Calculated properties

At the r²SCAN level, CaScSi2 (Amm2) shows a permittivity at 633 nm (ε1) of 8.3 and a permittivity at 633 nm (ε2) of 11. According to r²SCAN, Ti$_4$WCo$_3$ (P4/mmm, no. 123) has a permittivity at 633 nm (ε1) of 7.3 and a permittivity at 633 nm (ε2) of 21. At the r²SCAN level, BaNiPdGa (R3m, no. 160) shows a permittivity at 633 nm (ε1) of -4.0 and a permittivity at 633 nm (ε2) of 12. At the r²SCAN level, Hf$_3$Pd$_{12}$Ga (P4/mmm, no. 123) shows a permittivity at 633 nm (ε1) of 20 and a permittivity at 633 nm (ε2) of 30.